Calculations on NiPtO2 [R-3m] with r2SCAN+U yield a Drude plasma energy ħΩ_p of 5.84 eV, an rms electron group velocity at EF of 6.48 ×10⁵ m/s, an electrical resistivity times electron MFP of 10.8 ×10⁻¹⁶ Ω m², a minimum plasma frequency of 4.55 eV, a highest plasma frequency ωp in any direction of 6.38 eV and a ρ × λ (best axis) of 10.2 ×10⁻¹⁶ Ω m².

With r2SCAN, we obtain for Ca2IrCdN [P4/mmm] a Drude plasma energy ħΩ_p of 4.11 eV, an rms electron group velocity at EF of 7.35 ×10⁵ m/s, an electrical resistivity times electron MFP of 21.8 ×10⁻¹⁶ Ω m², a minimum plasma frequency of 3.94 eV, a highest plasma frequency ωp in any direction of 4.19 eV and a ρ × λ (best axis) of 21.3 ×10⁻¹⁶ Ω m².

Calculations on Sr2Au4Ge3Bi [P-4m2] with r2SCAN yield a Drude plasma energy ħΩ_p of 4.20 eV, an rms electron group velocity at EF of 6.62 ×10⁵ m/s, an electrical resistivity times electron MFP of 19.7 ×10⁻¹⁶ Ω m², a minimum plasma frequency of 3.91 eV, a highest plasma frequency ωp in any direction of 4.34 eV and a ρ × λ (best axis) of 17.8 ×10⁻¹⁶ Ω m².

Calculations on Ca4Pd2PtAg [R-3m] with r2SCAN yield a Drude plasma energy ħΩ_p of 4.54 eV, an rms electron group velocity at EF of 8.75 ×10⁵ m/s, an electrical resistivity times electron MFP of 21.7 ×10⁻¹⁶ Ω m², a minimum plasma frequency of 4.49 eV, a highest plasma frequency ωp in any direction of 4.56 eV and a ρ × λ (best axis) of 21.6 ×10⁻¹⁶ Ω m².

Calculations on Sc4Au3Zn [R-3m] with r2SCAN yield a Drude plasma energy ħΩ_p of 4.29 eV, an rms electron group velocity at EF of 4.72 ×10⁵ m/s, an electrical resistivity times electron MFP of 13.2 ×10⁻¹⁶ Ω m², a minimum plasma frequency of 3.89 eV, a highest plasma frequency ωp in any direction of 4.48 eV and a ρ × λ (best axis) of 12.5 ×10⁻¹⁶ Ω m².

With r2SCAN, we obtain for La2VPt3Si4 [P-4m2] a Drude plasma energy ħΩ_p of 1.85 eV, an rms electron group velocity at EF of 3.61 ×10⁵ m/s, an electrical resistivity times electron MFP of 58.1 ×10⁻¹⁶ Ω m², a minimum plasma frequency of 0.78 eV, a highest plasma frequency ωp in any direction of 2.19 eV and a ρ × λ (best axis) of 41.8 ×10⁻¹⁶ Ω m².

With r2SCAN, we obtain for La2RhGe3 [Pmm2] a Drude plasma energy ħΩ_p of 2.55 eV, an rms electron group velocity at EF of 3.83 ×10⁵ m/s, an electrical resistivity times electron MFP of 30.5 ×10⁻¹⁶ Ω m², a minimum plasma frequency of 1.95 eV, a highest plasma frequency ωp in any direction of 2.89 eV and a ρ × λ (best axis) of 24.5 ×10⁻¹⁶ Ω m².

Calculations on La2ScIr4As3 [P-4m2] with r2SCAN yield a Drude plasma energy ħΩ_p of 2.22 eV, an rms electron group velocity at EF of 2.75 ×10⁵ m/s, an electrical resistivity times electron MFP of 30.9 ×10⁻¹⁶ Ω m², a minimum plasma frequency of 1.91 eV, a highest plasma frequency ωp in any direction of 2.36 eV and a ρ × λ (best axis) of 28.1 ×10⁻¹⁶ Ω m².

Calculations on Zr2Zn2C [R-3m] with r2SCAN yield a Drude plasma energy ħΩ_p of 3.52 eV, an rms electron group velocity at EF of 5.23 ×10⁵ m/s, an electrical resistivity times electron MFP of 21.8 ×10⁻¹⁶ Ω m², a minimum plasma frequency of 3.01 eV, a highest plasma frequency ωp in any direction of 3.75 eV and a ρ × λ (best axis) of 19.6 ×10⁻¹⁶ Ω m².

With r2SCAN, we obtain for ordered Cu2In0.5Al0.5 [F-43m] a Drude plasma energy ħΩ_p of 6.24 eV, an rms electron group velocity at EF of 9.31 ×10⁵ m/s and an electrical resistivity times electron MFP of 12.4 ×10⁻¹⁶ Ω m².

Calculations on Ba2PtAgN [P4/mmm] with r2SCAN+rVV10 yield a Drude plasma energy ħΩ_p of 3.61 eV, an rms electron group velocity at EF of 6.06 ×10⁵ m/s, an electrical resistivity times electron MFP of 23.8 ×10⁻¹⁶ Ω m², a minimum plasma frequency of 3.25 eV, a highest plasma frequency ωp in any direction of 4.24 eV and a ρ × λ (best axis) of 17.6 ×10⁻¹⁶ Ω m².

Calculations on In11Se16 [P-4m2] with r2SCAN+rVV10 yield a Drude plasma energy ħΩ_p of 1.98 eV, an rms electron group velocity at EF of 5.30 ×10⁵ m/s, an electrical resistivity times electron MFP of 69.4 ×10⁻¹⁶ Ω m², a minimum plasma frequency of 1.76 eV, a highest plasma frequency ωp in any direction of 2.09 eV and a ρ × λ (best axis) of 65.1 ×10⁻¹⁶ Ω m².

Calculations on YFe3Si2 [P6/mmm] with r2SCAN yield a Drude plasma energy ħΩ_p of 1.67 eV, an rms electron group velocity at EF of 2.86 ×10⁵ m/s, an electrical resistivity times electron MFP of 51.6 ×10⁻¹⁶ Ω m², a minimum plasma frequency of 1.59 eV, a highest plasma frequency ωp in any direction of 1.84 eV and a ρ × λ (best axis) of 48.9 ×10⁻¹⁶ Ω m².

Calculations on LaMnGa4 [Pmma] with r2SCAN yield a Drude plasma energy ħΩ_p of 2.72 eV, an rms electron group velocity at EF of 3.98 ×10⁵ m/s, an electrical resistivity times electron MFP of 28.2 ×10⁻¹⁶ Ω m², a minimum plasma frequency of 2.12 eV, a highest plasma frequency ωp in any direction of 3.05 eV and a ρ × λ (best axis) of 23.6 ×10⁻¹⁶ Ω m².

With r2SCAN, we obtain for Ba2AuZn3 [Fmmm] a Drude plasma energy ħΩ_p of 4.14 eV, an rms electron group velocity at EF of 5.79 ×10⁵ m/s, an electrical resistivity times electron MFP of 18.1 ×10⁻¹⁶ Ω m², a minimum plasma frequency of 3.80 eV, a highest plasma frequency ωp in any direction of 4.35 eV and a ρ × λ (best axis) of 17.8 ×10⁻¹⁶ Ω m².

With r2SCAN+rVV10, we obtain for BiMn4Se8 [R-3m] a Drude plasma energy ħΩ_p of 1.97 eV, an rms electron group velocity at EF of 3.39 ×10⁵ m/s, an electrical resistivity times electron MFP of 46.1 ×10⁻¹⁶ Ω m², a minimum plasma frequency of 1.72 eV, a highest plasma frequency ωp in any direction of 2.08 eV and a ρ × λ (best axis) of 40.8 ×10⁻¹⁶ Ω m².

With r2SCAN, we obtain for HfAu2 [I4/mmm] a Drude plasma energy ħΩ_p of 3.26 eV, an rms electron group velocity at EF of 4.59 ×10⁵ m/s, an electrical resistivity times electron MFP of 24.3 ×10⁻¹⁶ Ω m², a minimum plasma frequency of 2.88 eV, a highest plasma frequency ωp in any direction of 3.43 eV and a ρ × λ (best axis) of 21.8 ×10⁻¹⁶ Ω m².

Calculations on NiTeSe [Cm] with r2SCAN+rVV10 yield a Drude plasma energy ħΩ_p of 3.16 eV, an rms electron group velocity at EF of 4.47 ×10⁵ m/s, an electrical resistivity times electron MFP of 23.1 ×10⁻¹⁶ Ω m², a minimum plasma frequency of 2.39 eV, a highest plasma frequency ωp in any direction of 3.62 eV and a ρ × λ (best axis) of 17.5 ×10⁻¹⁶ Ω m².

With r2SCAN+rVV10, we obtain for KBeTiTe3 [P21/m] a Drude plasma energy ħΩ_p of 0.43 eV, an rms electron group velocity at EF of 1.30 ×10⁵ m/s, an electrical resistivity times electron MFP of 400 ×10⁻¹⁶ Ω m², a minimum plasma frequency of 0.15 eV, a highest plasma frequency ωp in any direction of 0.68 eV and a ρ × λ (best axis) of 192 ×10⁻¹⁶ Ω m².

With r2SCAN, we obtain for Mg8PdGa2 [C2/m] a Drude plasma energy ħΩ_p of 4.97 eV, an rms electron group velocity at EF of 7.91 ×10⁵ m/s, an electrical resistivity times electron MFP of 16.8 ×10⁻¹⁶ Ω m², a minimum plasma frequency of 4.44 eV, a highest plasma frequency ωp in any direction of 5.33 eV and a ρ × λ (best axis) of 14.9 ×10⁻¹⁶ Ω m².

Calculations on Y6As2P3Te [C2/m] with r2SCAN yield a Drude plasma energy ħΩ_p of 3.15 eV, an rms electron group velocity at EF of 7.40 ×10⁵ m/s, an electrical resistivity times electron MFP of 37.8 ×10⁻¹⁶ Ω m², a minimum plasma frequency of 2.69 eV, a highest plasma frequency ωp in any direction of 3.52 eV and a ρ × λ (best axis) of 31.6 ×10⁻¹⁶ Ω m².

Calculations on Mg16CuAl12 [Cm] with r2SCAN yield a Drude plasma energy ħΩ_p of 4.15 eV, an rms electron group velocity at EF of 6.42 ×10⁵ m/s, an electrical resistivity times electron MFP of 19.9 ×10⁻¹⁶ Ω m², a minimum plasma frequency of 4.10 eV, a highest plasma frequency ωp in any direction of 4.18 eV and a ρ × λ (best axis) of 19.7 ×10⁻¹⁶ Ω m².

With r2SCAN, we obtain for La2AgAu3Sn4 [P-4m2] a Drude plasma energy ħΩ_p of 4.01 eV, an rms electron group velocity at EF of 5.96 ×10⁵ m/s, an electrical resistivity times electron MFP of 19.7 ×10⁻¹⁶ Ω m², a minimum plasma frequency of 3.18 eV, a highest plasma frequency ωp in any direction of 4.37 eV and a ρ × λ (best axis) of 16.8 ×10⁻¹⁶ Ω m².

Calculations on Sr2MgRh4Bi3 [P-4m2] with r2SCAN yield a Drude plasma energy ħΩ_p of 3.40 eV, an rms electron group velocity at EF of 4.15 ×10⁵ m/s, an electrical resistivity times electron MFP of 19.6 ×10⁻¹⁶ Ω m², a minimum plasma frequency of 3.02 eV, a highest plasma frequency ωp in any direction of 3.57 eV and a ρ × λ (best axis) of 16.9 ×10⁻¹⁶ Ω m².

Calculations on Rh2IrPd [R-3m] with r2SCAN yield a Drude plasma energy ħΩ_p of 7.56 eV, an rms electron group velocity at EF of 5.10 ×10⁵ m/s, an electrical resistivity times electron MFP of 4.89 ×10⁻¹⁶ Ω m², a minimum plasma frequency of 6.64 eV, a highest plasma frequency ωp in any direction of 7.99 eV and a ρ × λ (best axis) of 4.47 ×10⁻¹⁶ Ω m².

Calculations on TlCu2O2(SeO4)2 [C2/m] with r2SCAN yield a Drude plasma energy ħΩ_p of 0.47 eV, an rms electron group velocity at EF of 1.58 ×10⁵ m/s, an electrical resistivity times electron MFP of 378 ×10⁻¹⁶ Ω m², a minimum plasma frequency of 0.04 eV, a highest plasma frequency ωp in any direction of 0.80 eV and a ρ × λ (best axis) of 135 ×10⁻¹⁶ Ω m².

Calculations on Mg8In2Bi [C2/m] with r2SCAN yield a Drude plasma energy ħΩ_p of 6.05 eV, an rms electron group velocity at EF of 8.87 ×10⁵ m/s, an electrical resistivity times electron MFP of 12.6 ×10⁻¹⁶ Ω m², a minimum plasma frequency of 5.80 eV, a highest plasma frequency ωp in any direction of 6.20 eV and a ρ × λ (best axis) of 12.0 ×10⁻¹⁶ Ω m².

With r2SCAN, we obtain for Hf2AgZn16 [R3m] a Drude plasma energy ħΩ_p of 4.03 eV, an rms electron group velocity at EF of 6.56 ×10⁵ m/s, an electrical resistivity times electron MFP of 20.8 ×10⁻¹⁶ Ω m², a minimum plasma frequency of 3.98 eV, a highest plasma frequency ωp in any direction of 4.12 eV and a ρ × λ (best axis) of 20.7 ×10⁻¹⁶ Ω m².

With r2SCAN, we obtain for Ti2V4C3P3 [C2/c] a Drude plasma energy ħΩ_p of 2.59 eV, an rms electron group velocity at EF of 3.11 ×10⁵ m/s, an electrical resistivity times electron MFP of 23.8 ×10⁻¹⁶ Ω m², a minimum plasma frequency of 2.44 eV, a highest plasma frequency ωp in any direction of 2.85 eV and a ρ × λ (best axis) of 21.3 ×10⁻¹⁶ Ω m².

Calculations on Ca2Pt8P [Amm2] with r2SCAN yield a Drude plasma energy ħΩ_p of 3.70 eV, an rms electron group velocity at EF of 4.87 ×10⁵ m/s, an electrical resistivity times electron MFP of 18.6 ×10⁻¹⁶ Ω m², a minimum plasma frequency of 2.65 eV, a highest plasma frequency ωp in any direction of 4.76 eV and a ρ × λ (best axis) of 11.5 ×10⁻¹⁶ Ω m².

Calculations on Ni3PdGe4 [Pm] with r2SCAN yield a Drude plasma energy ħΩ_p of 4.88 eV, an rms electron group velocity at EF of 6.63 ×10⁵ m/s, an electrical resistivity times electron MFP of 14.4 ×10⁻¹⁶ Ω m², a minimum plasma frequency of 4.32 eV, a highest plasma frequency ωp in any direction of 5.22 eV and a ρ × λ (best axis) of 12.5 ×10⁻¹⁶ Ω m².

Calculations on SrIrZn3 [P4/nmm] with r2SCAN yield a Drude plasma energy ħΩ_p of 3.86 eV, an rms electron group velocity at EF of 5.15 ×10⁵ m/s, an electrical resistivity times electron MFP of 17.9 ×10⁻¹⁶ Ω m², a minimum plasma frequency of 3.33 eV, a highest plasma frequency ωp in any direction of 4.10 eV and a ρ × λ (best axis) of 16.8 ×10⁻¹⁶ Ω m².